We ran DFT-r2SCAN on rhombohedral ScNbN2 (scandium niobium nitride) (space group #166) and found that its relative total energy ΔE of the chalcopyrite structure is 365 meV per atom.